First-principles data

* K2Hg(NO3)2 in C2/m: r²SCAN with spin–orbit coupling valence-band spin splitting Δ_v 0.00 meV, α (VB spin splitting) 0.00 eV Å, CB spin splitting 0.00 meV, spin-splitting coefficient α_CB 0.00 eV Å
* BaAg4Br6 in I-42m, no. 121: r²SCAN with spin–orbit coupling valence-band spin splitting Δ_v 0.00 meV, α (VB spin splitting) 0.06 eV Å, CB spin splitting 0.00 meV
* ZnCrO4 in Cmcm, no. 63: r²SCAN with spin–orbit coupling valence-band spin splitting Δ_v 0.00 meV, α (VB spin splitting) 0.00 eV Å, CB spin splitting 0.00 meV, spin-splitting coefficient α_CB 0.00 eV Å
* alpha-LiUO2(PO4) in P-1, no. 2: r²SCAN with spin–orbit coupling valence-band spin splitting Δ_v 0.00 meV, α (VB spin splitting) 0.00 eV Å, CB spin splitting 0.00 meV, spin-splitting coefficient α_CB 0.00 eV Å
* Rb3NaZn2H8 in P-3m1: r²SCAN with spin–orbit coupling valence-band spin splitting Δ_v 0.00 meV, α (VB spin splitting) 0.00 eV Å, CB spin splitting 0.00 meV, spin-splitting coefficient α_CB 0.00 eV Å
* CsIrZnH6 in P312, no. 149: r²SCAN with spin–orbit coupling valence-band spin splitting Δ_v 170 meV, α (VB spin splitting) 0.59 eV Å, CB spin splitting 49 meV
* BiCdO2At in P21/m: r²SCAN with spin–orbit coupling valence-band spin splitting Δ_v 0.00 meV, α (VB spin splitting) 0.00 eV Å, CB spin splitting 0.00 meV, spin-splitting coefficient α_CB 0.00 eV Å
* Mg4GeSe6 in Cc: r²SCAN with spin–orbit coupling valence-band spin splitting Δ_v 0.00 meV, α (VB spin splitting) 0.09 eV Å, CB spin splitting 0.00 meV
* CeMgSbN in P4/nmm: r²SCAN with spin–orbit coupling valence-band spin splitting Δ_v 0.00 meV, α (VB spin splitting) 0.00 eV Å, CB spin splitting 0.00 meV, spin-splitting coefficient α_CB 0.00 eV Å
* Ca2MgN2 in P2_1/c, no. 14: r²SCAN with spin–orbit coupling valence-band spin splitting Δ_v 0.00 meV, α (VB spin splitting) 0.00 eV Å, CB spin splitting 0.00 meV, spin-splitting coefficient α_CB 0.00 eV Å
* Ba3WN4 in Pnma, no. 62: r²SCAN with spin–orbit coupling valence-band spin splitting Δ_v 0.00 meV, α (VB spin splitting) 0.00 eV Å, CB spin splitting 0.00 meV, spin-splitting coefficient α_CB 0.00 eV Å
* CsVOBr4 in C2, no. 5: r²SCAN with spin–orbit coupling valence-band spin splitting Δ_v 3 meV, CB spin splitting 0.00 meV
* Rb2Th2S5 in Cmce, no. 64: r²SCAN with spin–orbit coupling valence-band spin splitting Δ_v 0.00 meV, α (VB spin splitting) 0.00 eV Å, CB spin splitting 0.00 meV, spin-splitting coefficient α_CB 0.00 eV Å
* Ca2H2Te in I4/mmm, no. 139: r²SCAN with spin–orbit coupling valence-band spin splitting Δ_v 0.00 meV, α (VB spin splitting) 0.00 eV Å, CB spin splitting 0.00 meV, spin-splitting coefficient α_CB 0.00 eV Å
* LiYCdCl6 in P-31c, no. 163: r²SCAN with spin–orbit coupling valence-band spin splitting Δ_v 0.00 meV, α (VB spin splitting) 0.00 eV Å, CB spin splitting 0.00 meV, spin-splitting coefficient α_CB 0.00 eV Å
* Tl3In3SnBr8 in R-3m, no. 166: r²SCAN with spin–orbit coupling valence-band spin splitting Δ_v 0.00 meV, α (VB spin splitting) 0.00 eV Å, CB spin splitting 0.00 meV, spin-splitting coefficient α_CB 0.00 eV Å
* KCa3SbO6 in R-3c, no. 167: r²SCAN with spin–orbit coupling valence-band spin splitting Δ_v 0.00 meV, α (VB spin splitting) 0.00 eV Å, CB spin splitting 0.00 meV, spin-splitting coefficient α_CB 0.00 eV Å
* SrGaS3 in P-1: r²SCAN with spin–orbit coupling valence-band spin splitting Δ_v 0.00 meV, α (VB spin splitting) 0.00 eV Å, CB spin splitting 0.00 meV, spin-splitting coefficient α_CB 0.00 eV Å
* RuSbS in P2_1/c, no. 14: r²SCAN with spin–orbit coupling valence-band spin splitting Δ_v 0.00 meV, α (VB spin splitting) 0.00 eV Å, CB spin splitting 0.00 meV, spin-splitting coefficient α_CB 0.00 eV Å
* BaSrMgSi2O7 in P21: r²SCAN with spin–orbit coupling valence-band spin splitting Δ_v 0.00 meV, CB spin splitting 0.00 meV
* PaNS in P4/nmm, no. 129: r²SCAN with spin–orbit coupling valence-band spin splitting Δ_v 0.00 meV, α (VB spin splitting) 0.00 eV Å, CB spin splitting 0.00 meV, spin-splitting coefficient α_CB 0.00 eV Å
* AgBi2TaO6 in P2_1/c, no. 14: r²SCAN with spin–orbit coupling valence-band spin splitting Δ_v 0.00 meV, α (VB spin splitting) 0.00 eV Å, CB spin splitting 0.00 meV, spin-splitting coefficient α_CB 0.00 eV Å
* OsSi2 in Cmce: r²SCAN with spin–orbit coupling valence-band spin splitting Δ_v 0.00 meV, α (VB spin splitting) 0.00 eV Å, CB spin splitting 0.00 meV, spin-splitting coefficient α_CB 0.00 eV Å
* Y2InCl7 in Pnma, no. 62: r²SCAN with spin–orbit coupling valence-band spin splitting Δ_v 0.00 meV, α (VB spin splitting) 0.00 eV Å, CB spin splitting 0.00 meV, spin-splitting coefficient α_CB 0.00 eV Å